compound, space group, case, theory, remark, result
orthorhombic ZrSiTe₄, No. 36, at 300 K, r²SCAN+rVV10, -, κ_L 4.3 W/m-K; isotopically pure lattice thermal conductivity 4.4 W/m-K; lattice thermal conductivity including grain-boundary scattering (100 nm grains) 2.6 W/m-K; lattice thermal diffusivity (D_lat) 3.2 mm²/s; constant-volume volumetric heat capacity ρc_v 1.34 MJ/(m³ K); specific-heat-weighted anharmonic phonon linewidth in percent of frequency 1.3
I4/mmm Ba₄Sb₂O (101)/Cmc2₁ Si₂N₂O (110) interface, -, -, r²SCAN+rVV10 with HSE06 band edges, -, valence band step from Si₂N₂O to Ba₄Sb₂O 2.82 eV; conduction band step from Si₂N₂O to Ba₄Sb₂O -2.87 eV
Ti3Zn, Pm-3m, -, r2SCAN meta-GGA, -, reflectance dip wavelength 480 nm; R_min at the reflectivity dip 48 %
Ru3Ge7, Im-3m, -, r2SCAN meta-GGA, -, partial DOS of Ru 4d states at E_F per eV and Ru atom 0.46; partial DOS of Ge 4s states at E_F per eV and Ge atom 0.054; partial DOS of Ge 4p states at E_F per eV and Ge atom 0.32
orthorhombic ordered SrTe₀.₅Se₂.₅, No. 18, -, r²SCAN+rVV10, -, formation energy from the elements -1.2 eV atom⁻¹
monoclinic potassium molybdenum chloride K₃MoCl₆, No. 14, -, r²SCAN+U+rVV10, -, compression modulus 22 GPa
orthorhombic lithium magnesium vanadium oxide LiMgVO₄, No. 63, -, HSE06+BSE, -, binding energy E_bind of the lowest momentum-direct exciton 1.999 eV; energy of the lowest optically active exciton 3.325 eV; index of refraction at 589 nm (excitons included) 1.997
hexagonal gallium sulfide GaS, No. 187, "S-site vacancy (V_S), site 2g at 0 0 0.35", r²SCAN+rVV10 with HSE06 band edges, -, trap level E_t − E_v (-1/0) 1.67 eV; trap depth E_c − E_t (-1/0) 0.73 eV; trap level E_t − E_v (-2/-1) 2.15 eV; trap depth E_c − E_t (-2/-1) 0.25 eV
tetragonal beryllium cadmium tin arsenide BeCdSn₂As₄, No. 82, "antisite Sn on the Cd sublattice (Sn_Cd), in the growth that favours it most", r²SCAN+rVV10 with HSE06 band edges, further charges may be stable, midgap formation energy 0.50 eV
Sc3NbN4, Cmmm, -, r2SCAN meta-GGA, -, compression modulus 243 GPa
Al₃.₇₅Ni₀.₂₅C₃, No. 166, random-alloy phase, r2SCAN meta-GGA, -, mean abs. μ_spin in Ni spheres 1.18 Bohr magnetons
tetragonal NiSn₂Te₂F₂, No. 115, -, r2SCAN meta-GGA, -, reflectivity (450 nm) 41 %; reflectivity (550 nm) 38 %; reflectivity (633 nm) 38 %; reflectivity (650 nm) 37 %